Calculated properties

Calculations on AlIn2N2P (space group #44) with PET-OMAD-S (machine-learned potential) yield a unit cell volume of 169.3 Å³ and a number of formula units Z of 2.
With PBE, we obtain for Sr3CrN3 (space group P63/m) a unit cell volume (Z = 2) of 278.6 Å³.
Calculations on Nd6La13O28 (space group #160) with r2SCAN yield a unit cell volume (hexagonal axes) of 2288 Å³, a number of formula units Z of 3 and a volume per atom of 16.23 Å³.
Calculations on B2 CoFe (space group Pm-3m) with PBEsol yield a unit cell volume of 21.95 Å³ and a number of atoms in the cell of 2.
Calculations on GaIn7TeSe7 (space group #156) with rev-vdW-DF2 yield a unit cell volume of 478.6 Å³ and a number of atoms in the cell of 16.
Calculations on AlBiO3 (space group P-3m1) with r2SCAN yield a unit cell volume of 124.1 Å³ and a number of formula units Z of 2.
With r2SCAN, we obtain for SnAu2MgTe4 (space group #82) a unit cell volume (16 atoms) of 525.3 Å³.
With PBE, we obtain for rutile-type ruthenium(IV) oxide a unit cell volume of 64.28 Å³ and a number of formula units Z of 2.
Calculations on GaAu2BaSi (space group #129) with r2SCAN yield a unit cell volume (Z = 2) of 219.1 Å³.
With rigid-ion Morse (force field), we obtain for BaCaSn2O6 (space group Amm2) a unit cell volume of 270.1 Å³ and a number of atoms in the cell of 20.
With SevenNet-l3i5+D3(BJ) (machine-learned potential), we obtain for PtN2O2 (space group #166) a unit cell volume (hexagonal axes) of 229.1 Å³ and a number of atoms in the cell of 15.
Calculations on Co2AgCu3 (space group P4/mmm) with r2SCAN+rVV10 yield a unit cell volume (6 atoms) of 73.14 Å³.